Simulation summary

RPBE gives NiCu2Zn3(103) surface (space group No. 123) (remark: relaxed again to a volume 8% larger than its try's) an adsorption energy of H by RPBE of -0.29 eV, an adsorption energy of CH3 by RPBE of 1.21 eV and an adsorption energy of H less that of CH3 by RPBE of -1.50 eV.